First-principles data

Task: estimate the HSE06 hybrid DFT result for the K self-interstitial (K(i)) in UK2O4 (space group I4/mmm, No. 139).
Answer: E(+/0) - E_VBM 3.45 eV and E_CBM - E(+/0) 0.47 eV

Q: What does r2SCAN with HSE06 band edges give for an Al-for-Zr substitution (Al(Zr)) in Zr2CaTeO8 (space group Cmmm, No. 65)?
A: The E(+/0) - E_VBM is 1.42 eV, the E_CBM - E(+/0) is 2.52 eV, the E(0/-) - E_VBM is 1.49 eV and the E_CBM - E(0/-) is 2.45 eV.

Task: estimate the r2SCAN meta-GGA result for interstitial F in amorphous TeO2 (mean over sites) (remark: the same calculation in HSE06 failed its lab check; a learned potential made the glass).
Answer: E(0/-) - E_VBM 0.37 eV

Task: estimate the r2SCAN with HSE06 band edges result for an In-for-Si substitution (In(Si)) in SnPt2Ti2Si (space group Pm, No. 6) (Wyckoff 1b, (x, y, z) = (0.62, 0.5, 0.37)).
Answer: E(0/-) - E_VBM 0.03 eV and E_CBM - E(0/-) 1.41 eV

Task: estimate the HSE06 hybrid DFT result for Cu in an interstitial position (Cu(i)) in a-SrTiO3 (⟨…⟩ over sites) (remark: this method failed its lab check; a learned potential made the glass; the carrier often lies away from the defect).
Answer: E(+/0) - E_VBM 3.91 eV, E_CBM - E(+/0) 0.90 eV, E(0/-) - E_VBM 4.05 eV, E_CBM - E(0/-) 0.76 eV, E(+/-) - E_VBM 3.98 eV and E_CBM - E(+/-) 0.83 eV

Q: What does r2SCAN with HSE06 band edges give for C on O's site in CuNb3O8 (space group P21/c) (site 4e at 0.35 0.6 0.54) (remark: further charges may be stable)?
A: The E(0/2-) - E_VBM is 0.44 eV and the E_CBM - E(0/2-) is 1.33 eV.

Q: What does HSE06 hybrid DFT give for the N-N pair (N(O)–N(O)) in alpha-quartz SiO2?
A: The E(-/2-) - E_VBM is 4.88 eV and the E_CBM - E(-/2-) is 2.90 eV.

Q: What does HSE06 hybrid DFT give for a Ho-for-Sr substitution (Ho(Sr)) in Sr2BaAs2 (space group P-3m1, No. 164) (remark: 4f levels left out)?
A: The E(+/0) - E_VBM is 1.98 eV and the E_CBM - E(+/0) is 0.04 eV.

Q: What does HSE06 hybrid DFT give for the Zn-Cu pair (Zn(i)–Cu(Zn)) in ZnO (remark: Cu_Zn–Zn_i(+2) has rearranged away from the named sites)?
A: The E(2+/+) - E_VBM is 0.60 eV and the E_CBM - E(2+/+) is 1.93 eV.

Q: What does r2SCAN with HSE06 band edges give for O on F's site in SrCuSF (space group P4/nmm)?
A: The E(0/-) - E_VBM is 0.14 eV and the E_CBM - E(0/-) is 2.73 eV.

Task: estimate the PBE0 result for Si on B's site next to a vacancy of B in BN (space group F-43m).
Answer: E(+/0) - E_VBM 1.51 eV, E(0/-) - E_VBM 2.48 eV and E(-/2-) - E_VBM 3.40 eV

Q: What does HSE06 hybrid DFT give for Zn on Zr's site in monoclinic ZrO2 (space group P21/c)?
A: The E(0/2-) - E_VBM is 1.38 eV and the E_CBM - E(0/2-) is 3.87 eV.

Task: estimate the r2SCAN meta-GGA result for an Ag-for-Nb substitution (Ag(Nb)) in a-Nb2O5 (⟨…⟩ over sites) (remark: the same calculation in HSE06 failed its lab check; a learned potential made the glass).
Answer: E(2-/4-) - E_VBM 1.49 eV, E(0/3-) - E_VBM 1.16 eV and E(-/4-) - E_VBM 1.36 eV

Task: estimate the HSE06 hybrid DFT result for the O self-interstitial (O(i)) in Sn2BaO3 (space group C2/c, No. 15) (remark: further charges may be stable).
Answer: E(0/2-) - E_VBM 1.35 eV and E_CBM - E(0/2-) 0.38 eV

Q: What does r2SCAN+rVV10 with HSE06 band edges give for a Tb-for-Cd substitution (Tb(Cd)) in wurtzite CdTe (space group P63mc, No. 186) (remark: 4f levels left out)?
A: The E(+/0) - E_VBM is 1.60 eV and the E_CBM - E(+/0) is 0.02 eV.

Q: What does r2SCAN with HSE06 band edges give for a Ge-site vacancy (V(Ge)) in cubic spinel Ge3N4 (on the 16d position, fractional coordinates 0.5, 0.5, 0.5)?
A: The E(+/0) - E_VBM is 1.43 eV and the E_CBM - E(+/0) is 2.01 eV.

Q: What does r2SCAN+rVV10 with HSE06 band edges give for a Li-for-Hg substitution (Li(Hg)) in ordered Hg0.25Cd0.75Cl2 (space group R-3m, No. 166) (remark: further charges may be stable)?
A: The E(0/-) - E_VBM is 1.20 eV and the E_CBM - E(0/-) is 2.58 eV.

Q: What does r2SCAN with HSE06 band edges give for an In-site vacancy (V(In)) in ordered In0.75Al0.25N (space group Cm, No. 8) (2a site at (0.24, 0, 0.91)) (remark: further charges may be stable)?
A: The E(3+/2+) - E_VBM is 0.43 eV, the E_CBM - E(3+/2+) is 0.98 eV, the E(2+/+) - E_VBM is 0.72 eV and the E_CBM - E(2+/+) is 0.69 eV.

Q: What does r2SCAN with HSE06 band edges give for antisite Ge on the B sublattice (Ge(B)) in CaGeB2O6 (space group R-3, No. 148)?
A: The E(+/-) - E_VBM is 4.79 eV and the E_CBM - E(+/-) is 1.91 eV.

Task: estimate the HSE06 hybrid DFT result for a N-for-O substitution (N(O)) in Hf7Ca2O16 (space group R-3, No. 148) (6c site (0, 0, 0.43)) (remark: further charges may be stable).
Answer: E(3+/2+) - E_VBM 1.12 eV, E_CBM - E(3+/2+) 4.85 eV, E(2+/+) - E_VBM 1.85 eV, E_CBM - E(2+/+) 4.12 eV, E(+/-) - E_VBM 2.06 eV and E_CBM - E(+/-) 3.92 eV

Q: What does r2SCAN with HSE06 band edges give for an O-site vacancy (V(O)) in GaSr2BaO4F (space group I4/mcm, No. 140) (remark: further charges may be stable)?
A: The E(2+/+) - E_VBM is 2.29 eV, the E_CBM - E(2+/+) is 3.44 eV, the E(+/0) - E_VBM is 2.79 eV and the E_CBM - E(+/0) is 2.94 eV.

Q: What does HSE06 hybrid DFT give for a Cl-for-O substitution (Cl(O)) in SnHPO4 (space group P21/c, No. 14) (4e site (0.49, 0.08, 0.77))?
A: The E(+/-) - E_VBM is 2.49 eV and the E_CBM - E(+/-) is 1.96 eV.

Task: estimate the HSE06 hybrid DFT result for a N-for-O substitution (N(O)) in WSr3O6 (space group R-3, No. 148) (18f site at (0.03, 0.17, 0.9)) (remark: further charges may be stable).
Answer: E(3+/2+) - E_VBM 0.29 eV, E_CBM - E(3+/2+) 4.44 eV, E(2+/-) - E_VBM 1.81 eV and E_CBM - E(2+/-) 2.92 eV

Q: What does HSE06 hybrid DFT give for a N-for-O substitution (N(O)) in ZrZnBi2O6 (space group R3, No. 146) (Wyckoff 9b, (x, y, z) = (0.1, 0.73, 0.28))?
A: The E(+/0) - E_VBM is 1.02 eV, the E_CBM - E(+/0) is 3.24 eV, the E(0/-) - E_VBM is 1.34 eV and the E_CBM - E(0/-) is 2.92 eV.